* SnHfF₆ [#225]: r²SCAN (remark: has imaginary modes) minimum phonon frequency (negative if imaginary) -73 1/cm, highest lattice vibrational frequency 618 1/cm